## perovskite NiKF3 in No. 221, (001) in-plane biaxial strain of -0.75%
TPSS results
total magnetic moment per atom: 0.00 μB/atom

## Ir4Fe11Mn in No. 221
WC results
total magnetic moment per atom: 2.19 μB/atom

## Ni12Pt2MoCr in No. 65, sheared by +3% between the [001] and [010] axes
DFT (r2SCAN) results
remark: doubtful: the run may have ended in a false, metastable or unconverged electronic or spin state
total magnetic moment per atom: 0.38 μB/atom

## SnBaCs2Te4 in No. 121
r²SCAN+rVV10 results
total magnetic moment per atom: 0.00 μB/atom

## Ir3La8AsTe4 in No. 166
r²SCAN+rVV10 results
total magnetic moment per atom: 0.04 μB/atom

## BeAu2SiTe4 in I-4
HSE06+D3 results
total magnetic moment per atom: 0.00 μB/atom

## Cd3SeS2 in No. 164
r²SCAN+rVV10 results
total magnetic moment per atom: 0.00 μB/atom

## IrIn2O6 in No. 58
DFT (r2SCAN) results
total magnetic moment per atom: 0.00 μB/atom

## Co4Mn5VTi2Ge4 in No. 111
DFT (r2SCAN) results
total magnetic moment per atom: 0.25 μB/atom

## VAcO3 in No. 74
r²SCAN+U results
total magnetic moment per atom: 0.00 μB/atom

## MgCo6Zn6 in Immm
DFT (r2SCAN) results
total magnetic moment per atom: 0.68 μB/atom

## CrDy3O6 in No. 148
DFT (r2SCAN) results
remark: 4f moments left out; the magnetic order is undecided
total magnetic moment per atom: 0.00 μB/atom